DFT results

half-Heusler SnIrTa
functional: r²SCAN+rVV10 with the gap of HSE06, with independent particles
largest principal refractive index at 1550 nm: 3.98